r²SCAN + spin-orbit coupling gives holes in C4H14CaN2O7 (P-1) a Seebeck coefficient at 300 K (doping 1e+18 per cm³) of 697 μV/K, a Seebeck coefficient at 300 K (doping 1e+19 per cm³) of 499 μV/K, a Seebeck coefficient at 300 K (doping 1e+20 per cm³) of 302 μV/K and a Seebeck coefficient at 300 K (doping 1e+21 per cm³) of 107 μV/K.